Computed values

Task: estimate the r2SCAN meta-GGA result for tetragonal Ge2Pt7Sn [I4/mmm].
Answer: energy above the convex hull 18 meV per atom, cohesive energy per atom 5.48 eV per atom, DOS(E_F) 0.33 per eV per atom, bare Sommerfeld coefficient 7.8 mJ/(mol K²), density 16.46 g/cm³ and spin-orbit-corrected formation energy per atom -0.359 eV per atom